Crystal & Space group & Method & Result \\
\hline
Ga3B2Bi5 & I-4m2 & PET-OMAD-S (machine-learned potential) & cell volume (Z = 2) 536.5 Å³ \\
MgZn$_{3}$O$_{4}$ & Pm & PBE & cell volume 98.74 Å³; number of formula units Z 1; volume per atom 12.34 Å³ \\
LaAu$_{4}$ & I4/mmm & optB86b-vdW & cell volume (10 atoms) 215.1 Å³ \\
LiVS$_{3}$ & Cm & PET-MAD-S 1.6 (machine-learned potential) & cell volume 228.1 Å³; number of formula units Z 2 \\
pyrochlore Cd$_{2}$Ta$_{2}$O$_{7}$ & - & r2SCAN+rVV10 & cell volume (Z = 8) 1112 Å³ \\
ZnCrSi$_{4}$O$_{10}$ & P4/ncc & r2SCAN+U & cell volume 770.6 Å³; number of atoms in the cell 64 \\
Cr$_{3}$As & Pm$\bar{3}$n & r²SCAN & cell volume 93.27 Å³; number of formula units Z 2; volume per atom 11.66 Å³ \\
BaMg$_{4}$Tl$_{2}$ & P4$_{2}$/mnm & r²SCAN & cell volume 387.1 Å³; number of atoms in the cell 14 \\
hcp Ni & P63/mmc & LDA & cell volume (2 atoms) 20.12 Å³; volume per atom 10.06 Å³ \\
Be3HgSe4 & P-43m & HSE06 & cell volume 158.8 Å³; number of atoms in the cell 8 \\
MoWO$_{5}$ & Amm2 & HSE06 & cell volume (14 atoms) 181.2 Å³ \\
K$_{6}$NbVSe$_{8}$ & R3 & PBE & cell volume (hexagonal axes, 48 atoms) 1600 Å³ \\
KSbSe$_{2}$ & P2/c & PBE & cell volume (Z = 4) 554.3 Å³; volume per atom 34.64 Å³ \\
LaIr$_{2}$SnSi & P4/nmm & PBE & cell volume 202.0 Å³; number of atoms in the cell 10; volume per atom 20.20 Å³ \\
In$_{3}$P$_{2}$Sb & Imm2 & r²SCAN & cell volume (12 atoms) 342.8 Å³ \\
InLaGe$_{2}$O$_{7}$ & C2/m & PBEsol & cell volume 610.1 Å³; number of formula units Z 4; volume per atom 13.87 Å³ \\